DFT results

When the C-Fe pair (C_O–Fe_Ga) in monoclinic Ga2O3 is calculated with HSE06 hybrid DFT, the pair binding energy (positive if bound) for C_O (q = +3) + Fe_Ga (q = 0) ⇌ (C_O-Fe_Ga) (q = +3) is 0.62 eV, the pair binding energy (positive if bound) for C_O (q = +1) + Fe_Ga (q = 0) ⇌ (C_O-Fe_Ga) (q = +1) is 0.62 eV, the pair binding energy (positive if bound) for C_O (q = 0) + Fe_Ga (q = 0) ⇌ (C_O-Fe_Ga) (q = 0) is -0.17 eV, the pair binding energy (positive if bound) for C_O (q = -1) + Fe_Ga (q = 0) ⇌ (C_O-Fe_Ga) (q = -1) is 0.10 eV and the pair binding energy (positive if bound) for C_O (q = -1) + Fe_Ga (q = -1) ⇌ (C_O-Fe_Ga) (q = -2) is -0.25 eV.
We ran HSE06 hybrid DFT on the Cl-vacancy pair (Cl_Se–V_W) in 2H-WSe2 (P63/mmc) and found that its pair binding energy (positive if bound) for Cl_Se (q = +1) + V_W (q = -1) ⇌ (Cl_Se-V_W) (q = 0) is 1.71 eV, its pair binding energy (positive if bound) for Cl_Se (q = +1) + V_W (q = -2) ⇌ (Cl_Se-V_W) (q = -1) is 2.12 eV and its pair binding energy (positive if bound) for Cl_Se (q = 0) + V_W (q = -2) ⇌ (Cl_Se-V_W) (q = -2) is 2.35 eV.
We ran PBE0 on a lanthanum–oxygen divacancy (V_La–V_O) in A-type La2O3 (remark: the host may rearrange around v_La–v_O(+1); the host may rearrange around v_La(-1)) and found that its pair binding energy (positive if bound) for V_La (q = -1) + V_O (q = +2) ⇌ (V_La-V_O) (q = +1) is 1.02 eV.
When Al on Zr's site next to Y on Zr's site in monoclinic ZrO2 (P21/c) is calculated with HSE06 hybrid DFT (remark: the host may rearrange around Al_Zr–Y_Zr(0)), the pair binding energy (positive if bound) for neutral pair from neutral constituents is 1.76 eV.
When the B-C pair (B_Al–C_N) in 2H-AlN is calculated with HSE06 hybrid DFT (remark: B_Al–C_N(+5) has rearranged away from the named sites; B_Al–C_N(+5) may not be converged; C_N(+5) may not be converged), the pair binding energy (positive if bound) for p-type limit, E_F = E_v is 2.85 eV.
We ran PBE0 on the Al-Ca pair (Al_Hf–Ca_Hf) in monoclinic HfO2 and found that its pair binding energy (positive if bound) for Al_Hf (q = -1) + Ca_Hf (q = -2) ⇌ (Al_Hf-Ca_Hf) (q = -3) is -0.03 eV.
We ran r2SCAN meta-GGA on the Cd-Mg pair (Cd_Ga–Mg_Ga) in 3C-GaP and found that its pair binding energy (positive if bound) for Cd_Ga (q = -1) + Mg_Ga (q = -1) ⇌ (Cd_Ga-Mg_Ga) (q = -2) is -0.35 eV.
When the C-C pair (C_Al–C_O) in sapphire (Al2O3) is calculated with PBE0 (remark: a level of C_Al–C_O may be missing), the pair binding energy (positive if bound) for C_Al (q = +1) + C_O (q = +2) ⇌ (C_Al-C_O) (q = +3) is 3.98 eV, the pair binding energy (positive if bound) for C_Al (q = +1) + C_O (q = -1) ⇌ (C_Al-C_O) (q = 0) is 4.15 eV, the pair binding energy (positive if bound) for C_Al (q = 0) + C_O (q = -1) ⇌ (C_Al-C_O) (q = -1) is 5.39 eV and the pair binding energy (positive if bound) for C_Al (q = -1) + C_O (q = -2) ⇌ (C_Al-C_O) (q = -3) is 4.35 eV.
When the Se-Te pair (Se_Si–Te_Si) in diamond cubic Si is calculated with HSE06 hybrid DFT, the pair binding energy (positive if bound) for Se_Si (q = +1) + Te_Si (q = +1) ⇌ (Se_Si-Te_Si) (q = +2) is 1.46 eV, the pair binding energy (positive if bound) for Se_Si (q = 0) + Te_Si (q = +1) ⇌ (Se_Si-Te_Si) (q = +1) is 1.59 eV and the pair binding energy (positive if bound) for Se_Si (q = 0) + Te_Si (q = 0) ⇌ (Se_Si-Te_Si) (q = 0) is 1.57 eV.
We ran r2SCAN meta-GGA on P on N's site next to interstitial N in wurtzite GaN (P63mc) (remark: P_N–N_i(+3) has rearranged away from the named sites) and found that its pair binding energy (positive if bound) for P_N (q = +1) + N_i (q = +2) ⇌ (P_N-N_i) (q = +3) is 2.18 eV.
When the O-P pair (O_C–P_C) in 4H-SiC is calculated with r2SCAN meta-GGA, the pair binding energy (positive if bound) for O_C (q = +2) + P_C (q = +1) ⇌ (O_C-P_C) (q = +3) is -0.83 eV and the pair binding energy (positive if bound) for O_C (q = 0) + P_C (q = +1) ⇌ (O_C-P_C) (q = +1) is 1.08 eV.
We ran HSE06 hybrid DFT on the F-H pair (F_O–H_i) in hafnon (HfSiO4) (remark: the host may rearrange around F_O–H_i(-2); the host may rearrange around F_O(-1)) and found that its pair binding energy (positive if bound) for F_O (q = -1) + H_i (q = -1) ⇌ (F_O-H_i) (q = -2) is -0.36 eV.
When the Sb-H pair (Sb_Si–H_i) in zincblende Si0.5Ge0.5 (atomically ordered alloy) is calculated with HSE06 hybrid DFT (remark: Sb_Si–H_i(0) can rearrange into a lower defect; Sb_Si–H_i can rearrange into a lower defect), the pair binding energy (positive if bound) for Sb_Si (q = +1) + H_i (q = -1) ⇌ (Sb_Si-H_i) (q = 0) is 0.44 eV.
When the C-Ti pair (C_N–Ti_Si) in beta-Si3N4 (P63/m) is calculated with HSE06 hybrid DFT, the pair binding energy (positive if bound) for p-type limit, E_F = E_v is -0.26 eV, the pair binding energy (positive if bound) for E_F = E_v + E_g/2 is 0.05 eV, the pair binding energy (positive if bound) for n-type limit, E_F = E_c is -1.55 eV and the pair binding energy (positive if bound) for neutral pair from neutral constituents is -0.39 eV.
We ran HSE06 hybrid DFT on Al on Si's site next to interstitial F in α-quartz SiO2 (P3221) (remark: Al_Si–F_i can rearrange into a lower defect; F_i(+1) can rearrange into a lower defect; F_i can rearrange into a lower defect) and found that its pair binding energy (positive if bound) for Al_Si (q = 0) + F_i (q = +1) ⇌ (Al_Si-F_i) (q = +1) is 0.76 eV.
When the Be-O pair (Be_B–O_N) in c-BN is calculated with HSE06 hybrid DFT, the pair binding energy (positive if bound) for p-type limit, E_F = E_v is 1.54 eV, the pair binding energy (positive if bound) for E_F = E_v + E_g/2 is 1.54 eV, the pair binding energy (positive if bound) for n-type limit, E_F = E_c is 0.78 eV and the pair binding energy (positive if bound) for neutral pair from neutral constituents is 6.97 eV.
When the vacancy-H pair (V_As–H_i) in zincblende GaAs (F-43m) is calculated with HSE06 hybrid DFT (remark: v_As–H_i can rearrange into a lower defect; v_As can rearrange into a lower defect), the pair binding energy (positive if bound) for p-type limit, E_F = E_v is 1.32 eV, the pair binding energy (positive if bound) for E_F = E_v + E_g/2 is 1.67 eV and the pair binding energy (positive if bound) for neutral pair from neutral constituents is 2.62 eV.
When Cl on O's site next to Mg on Zn's site in wurtzite ZnO (P63mc) is calculated with r2SCAN meta-GGA, the pair binding energy (positive if bound) for Cl_O (q = +1) + Mg_Zn (q = 0) ⇌ (Cl_O-Mg_Zn) (q = +1) is -0.12 eV.
When the Y-vacancy pair (Y_Zr–V_O) in ordered Hf0.5Zr0.5O2 (Pc) (atomically ordered alloy) is calculated with PBE0, the pair binding energy (positive if bound) for Y_Zr (q = 0) + V_O (q = +2) ⇌ (Y_Zr-V_O) (q = +2) is 0.49 eV, the pair binding energy (positive if bound) for Y_Zr (q = -1) + V_O (q = +2) ⇌ (Y_Zr-V_O) (q = +1) is 0.65 eV, the pair binding energy (positive if bound) for Y_Zr (q = -1) + V_O (q = +1) ⇌ (Y_Zr-V_O) (q = 0) is 0.51 eV, the pair binding energy (positive if bound) for Y_Zr (q = -1) + V_O (q = 0) ⇌ (Y_Zr-V_O) (q = -1) is -0.04 eV and the pair binding energy (positive if bound) for Y_Zr (q = -1) + V_O (q = -2) ⇌ (Y_Zr-V_O) (q = -3) is -0.24 eV.
We ran HSE06 hybrid DFT on the S-Zn pair (S_As–Zn_Ga) in CuAu-type In0.5Ga0.5As (atomically ordered alloy) and found that its pair binding energy (positive if bound) for p-type limit, E_F = E_v is 0.53 eV, its pair binding energy (positive if bound) for E_F = E_v + E_g/2 is 0.53 eV, its pair binding energy (positive if bound) for n-type limit, E_F = E_c is 0.53 eV and its pair binding energy (positive if bound) for neutral pair from neutral constituents is 1.15 eV.
When the Te-H pair (Te_Sb–H_i) in zincblende GaSb (F-43m) is calculated with HSE06 hybrid DFT (remark: the host may rearrange around Te_Sb–H_i(0)), the pair binding energy (positive if bound) for p-type limit, E_F = E_v is -0.24 eV, the pair binding energy (positive if bound) for E_F = E_v + E_g/2 is 0.51 eV and the pair binding energy (positive if bound) for neutral pair from neutral constituents is 1.27 eV.
When the N-S pair (N_P–S_P) in zincblende InP is calculated with HSE06 hybrid DFT, the pair binding energy (positive if bound) for p-type limit, E_F = E_v is 0.02 eV, the pair binding energy (positive if bound) for E_F = E_v + E_g/2 is 0.02 eV, the pair binding energy (positive if bound) for n-type limit, E_F = E_c is 0.02 eV and the pair binding energy (positive if bound) for neutral pair from neutral constituents is 0.02 eV.
When the Ta-vacancy pair (Ta_W–V_W) in 2H-WS2 (P63/mmc) is calculated with HSE06 hybrid DFT, the pair binding energy (positive if bound) for p-type limit, E_F = E_v is 0.30 eV, the pair binding energy (positive if bound) for E_F = E_v + E_g/2 is -0.14 eV and the pair binding energy (positive if bound) for neutral pair from neutral constituents is 0.30 eV.
When the Ge-Zr pair (Ge_Y–Zr_Y) in cubic Y2O3 is calculated with HSE06 hybrid DFT (remark: some electrons of Ge_Y(-2) may be the host's own), the pair binding energy (positive if bound) for Ge_Y (q = -2) + Zr_Y (q = 0) ⇌ (Ge_Y-Zr_Y) (q = -2) is 0.98 eV.